* LaAuZn (No. 62): r²SCAN electron occupation of the 5d subshell per lanthanum atom 2.5, centroid of the occupied La 5d PDOS (EF = 0) -2.33 eV, electron occupation of the 4f subshell per lanthanum atom 0.2, centroid of the occupied La 4f PDOS (EF = 0) -1.78 eV, electron occupation of the 5d subshell per gold atom 9.6, centroid of the occupied Au 5d PDOS (EF = 0) -4.96 eV
* La2NiS (Cmcm): r²SCAN electron occupation of the 3p subshell per sulfur atom 4.5, centroid of the occupied S 3p PDOS (EF = 0) -4.62 eV
* CsCeZn2Br8 (No. 148): r2SCAN+U electron occupation of the 5p subshell per cesium atom 6.0, centroid of the occupied Cs 5p PDOS (E_VBM = 0) -7.08 eV, electron occupation of the 5d subshell per cerium atom 1.5, electron occupation of the 4f subshell per cerium atom 1.2, centroid of the occupied Ce 4f PDOS (E_VBM = 0) -0.10 eV, electron occupation of the 3d subshell per zinc atom 10
* C22H28N2O6 (No. 2): r2SCAN+rVV10 electron occupation of the 2p subshell per nitrogen atom 3.9, centroid of the occupied N 2p PDOS (E_VBM = 0) -7.52 eV